Within r²SCAN, Fr2NaHgF6 (No. 225) is found to have a hull distance of 0.0 meV per atom, a DOS at EF of 0.66 per eV per atom, a bare electronic specific heat coefficient γ of 15.6 mJ/(mol K²), a density ρ of 6.95 g/cm^3 and a DFT+SOC formation energy of -2.324 eV/atom.

CoNi3Cu2 (P-3m1) was studied in PBEsol+DMFT, where its electronic specific-heat coefficient γ equals 123.24 mJ/(mol K²).

HfAg2 (No. 139) was studied in r²SCAN, where its hull distance equals 87 meV per atom, its atomisation energy per atom equals 4.02 eV/atom, its DOS at EF equals 0.30 per eV per atom, its bare electronic specific heat coefficient γ equals 2.10 mJ/(mol K²), its density ρ equals 11.85 g/cm^3 and its DFT+SOC formation energy equals 0.012 eV/atom.

La5Ag4In (No. 123) was studied in r²SCAN, where its hull distance equals 14 meV per atom, its atomisation energy per atom equals 3.69 eV/atom, its DOS at EF equals 0.73 per eV per atom, its bare electronic specific heat coefficient γ equals 17.2 mJ/(mol K²) and its density ρ equals 7.25 g/cm^3.